Formula, Space group, Functional, Remark, Result
tetragonal WNiSr2O6, -, r²SCAN, -, cell volume (20 atoms) 244.2 Å³
ZrTe2, P-3m1, r²SCAN, -, cell volume (12 atoms) 384.7 Å³
Hf2Si3C5, P3m1, SCAN, -, cell volume 124.1 Å³; number of atoms in the cell 10
NbLaC2, R-3m, LDA+U, -, cell volume (hexagonal axes) 168.0 Å³; number of formula units Z 3
Zn2Cd4Se3Te3, Cm, HSE, -, cell volume (24 atoms) 718.5 Å³; volume per atom 29.94 Å³
B31 RhGe, -, r²SCAN, -, cell volume 120.9 Å³; number of formula units Z 4; volume per atom 15.11 Å³
Sn2ZnNa6, C2/m, GGA-PBEsol, -, cell volume 495.3 Å³; number of atoms in the cell 18
Sr2ZnAsPO8, R3m, MACE-MPA-0 (machine-learned potential), -, "cell volume (hexagonal axes, Z = 3) 510.0 Å³"
In4AlP3Sb2, Imm2, GGA-PBEsol, doubtful: it relaxed to a cell whose proportions differ from the given one's by over 8%, cell volume (20 atoms) 554.7 Å³
Sn3CuAu2, P-3m1, PET-OMat-S (machine-learned potential), -, cell volume 268.6 Å³; number of atoms in the cell 12
hcp Re, P63/mmc, PBE+D3, -, cell volume (2 atoms) 29.32 Å³
τ-Al2Co21B6, -, r²SCAN, -, cell volume 1121 Å³; number of atoms in the cell 116; volume per atom 9.660 Å³
ReNb2Hf, Immm, r²SCAN, -, cell volume 142.5 Å³; number of formula units Z 2
LuMoO4, C2/c, r²SCAN, -, cell volume (Z = 4) 283.0 Å³
CaLiBi, P4/nmm, OFR2, -, cell volume (6 atoms) 154.0 Å³; volume per atom 25.67 Å³
TaGa, Cmmm, r2SCAN+rVV10, -, cell volume 64.93 Å³; number of formula units Z 2
Sn2Pu, P6/mmm, PET-OMat-S (machine-learned potential), -, cell volume 78.64 Å³; number of atoms in the cell 3
ilmenite-type ZnGeO3, -, r²SCAN, -, "cell volume (hexagonal axes, 30 atoms) 295.8 Å³"
CsIn, Fd-3m, r²SCAN, -, cell volume (Z = 8) 636.5 Å³; volume per atom 39.78 Å³
CeTlK2Br6, P21/c, r2SCAN+U, -, cell volume (Z = 2) 755.4 Å³
wurtzite MgTe, P63mc, r2SCAN0, -, cell volume 133.9 Å³; number of formula units Z 2
RbGaBr3, P21/c, r2SCAN+rVV10, -, cell volume (20 atoms) 696.8 Å³; volume per atom 34.84 Å³
ScTb2Se3, P-3m1, r²SCAN, -, cell volume (Z = 1) 136.5 Å³
CdSe, P42/mnm, r²SCAN, -, cell volume (8 atoms) 242.6 Å³